compound  space group  method  conventional cell volume (Z = 4) [Å³]
MgSnP2  I-42d  optB88-vdW  416.2